First-principles data

MACE-MPA-0 (machine-learned potential) predicts that tetragonal FeAl3Co4 in P4/mmm has a unit-cell volume of 93.26 Å³, a number of atoms in the cell of 8 and a volume per atom of 11.66 Å³.
PET-OMat-S (machine-learned potential) gives rhombohedral Sn5Si3 in R3m a cell volume V (hexagonal axes) of 721.7 Å³ and a number of atoms in the cell of 24.
PET-OMat-S (machine-learned potential) gives monoclinic GaScN2 in Cm a unit cell volume of 313.7 Å³ and a number of formula units Z of 6.
r2SCAN+rVV10 gives ZrAsF in P1 a cell volume V (Z = 26) of 1359 Å³ and a volume per atom of 17.42 Å³.
r²SCAN gives rhombohedral Ga4PdRh2Y in R-3m a cell volume (hexagonal axes, Z = 3) of 397.2 Å³.
GFN1-xTB (tight binding) gives SiGe in R3m a unit-cell volume (hexagonal axes) of 553.7 Å³, a number of formula units Z of 12 and a volume per atom of 23.07 Å³.
HSE06 gives orthorhombic RuFePd2Sr2Ge4 in C222 (remark: doubtful: the cell isn't fully relaxed) a volume of the conventional unit cell of 389.7 Å³ and a number of formula units Z of 2.
RPBE predicts that orthorhombic Mo2Nb3CN4 in Amm2 has a conventional cell volume (20 atoms) of 216.3 Å³ and a volume per atom of 10.82 Å³.
r2SCAN-L predicts that monoclinic In2SSe2 in Cm has a volume of the conventional unit cell of 288.1 Å³ and a number of formula units Z of 2.
r²SCAN gives orthorhombic Au6La5Sr in Cmmm a cell volume (Z = 2) of 647.1 Å³.
HSE06 predicts that orthorhombic MoRu2Nb3 in Amm2 has a volume of the conventional unit cell (Z = 2) of 190.5 Å³.
PBEsol gives LiPtSb in F-43m a volume of the unit cell of 228.2 Å³ and a number of atoms in the cell of 12.
PBEsol predicts that tetragonal BiZn2I in P4/mmm has a conventional cell volume of 99.62 Å³ and a number of atoms in the cell of 4.
BEEF-vdW gives HfZr2Cu in P4/mmm a unit-cell volume (Z = 1) of 81.15 Å³ and a volume per atom of 20.29 Å³.
PBEsol gives rhombohedral Sn2ZnMgO6 in R3 a unit cell volume (hexagonal axes) of 342.1 Å³ and a number of atoms in the cell of 30.
PBEsol predicts that Y3CuSi2Al3 in P-62m has a volume of the conventional unit cell (9 atoms) of 168.3 Å³.